Computed values

When the hexagonal Ba-In-Al-Sn compound Ba5In2Al3Sn(0001) surface [P-6m2] is calculated with r2SCAN (remark: on the Ba side of (0001), C next to Ba, H to Ba and In), the dissociation barrier of adsorbed CH4 (r2SCAN) is 1.49 eV, the DFT-r2SCAN reaction barrier for CH4 dissociation starting from the free molecule and clean surface is 1.37 eV, the r²SCAN co-adsorption energy of adjacent CH4 fragments is 0.61 eV and the r²SCAN transition state energy for dissociative chemisorption of CH4 is 1.37 eV.